According to r²SCAN+rVV10, NaNbN2 (space group Fd-3m) has a crystal density of 5.25 g/cm3 and an energy of cohesion of 5.36 eV/atom.
At the r2SCAN level, Cd1 Sn1 Sr1 (space group P-62m) shows a crystal density of 6.04 g/cm3, a formation energy with respect to competing phases of 34 meV atom⁻¹, an energy of cohesion of 2.64 eV/atom and a DOS at E_F of 0.13 per eV per atom.
At the r²SCAN+U level, Mg1 Ni1 O7 P2 (space group C2) shows a crystal density of 3.66 g/cm3 and a formation energy with respect to competing phases of 1 meV atom⁻¹.
At the PBE level, Br2 Cl2 Cr1 Cs2 (space group Cmce) shows a crystal density of 3.62 g/cm3, a formation energy with respect to competing phases of 28 meV atom⁻¹ and an energy of cohesion of 3.09 eV/atom.